Computed values

r2SCAN+rVV10 predicts that wolframite-type ScNbO4 (space group P2/c) has a unit cell volume (Z = 2) of 138.5 Å³.
r2SCAN+rVV10 gives GaTeI (space group P3m1) a unit cell volume of 104.2 Å³, a number of formula units Z of 1 and a volume per atom of 34.75 Å³.
r2SCAN+rVV10 predicts that Sn<sub>3</sub>O<sub>4</sub> (space group #29) has a conventional cell volume (28 atoms) of 453.0 Å³.
r2SCAN+D4 predicts that InAl2P3 (space group Cc) has a cell volume of 525.3 Å³, a number of atoms in the cell of 24 and a volume per atom of 21.89 Å³.
HSE06 gives SrAgAlGa<sub>5</sub> (space group #99) a unit cell volume (8 atoms) of 166.6 Å³ and a volume per atom of 20.82 Å³.
PBEsol predicts that MgHg<sub>5</sub>SeTe<sub>5</sub> (space group #156) has a cell volume of 400.3 Å³ and a number of atoms in the cell of 12.
PBEsol predicts that LaMnSi (space group P4/nmm) has a cell volume of 118.1 Å³ and a number of formula units Z of 2.
LDA predicts that YTe (space group #187) has a cell volume of 54.86 Å³, a number of formula units Z of 1 and a volume per atom of 27.43 Å³.
PBEsol predicts that reidite (ZrSiO<sub>4</sub>) has a conventional cell volume of 235.0 Å³ and a number of formula units Z of 4.
r²SCAN predicts that TaRuCoZn (space group #216) has a conventional cell volume (16 atoms) of 217.1 Å³.
SevenNet-l3i5 (machine-learned potential) gives YInAl<sub>2</sub>O<sub>6</sub> (space group #155) a unit-cell volume (hexagonal axes) of 310.6 Å³ and a number of formula units Z of 3.
PBEsol gives Y<sub>4</sub>Mg<sub>6</sub>SiGe<sub>3</sub> (space group #1) a conventional cell volume (14 atoms) of 307.4 Å³.